| Compound | Theory | Shortest film–substrate distance [Å] | Interfacial dipole energy [eV] |
|---|---|---|---|
| Sc2O3(110) covered by TiAl(001) | r²SCAN+rVV10 | 1.98 | 2.63 |